Cu4Ge2TeSSe4 (Cm) by HSE12 → calculated minimum direct band gap 1.271 eV
SnZnSe2 (P3m1), pressure: 4 GPa by GW (G0W0 from HSE06) → calculated minimum direct band gap 1.011 eV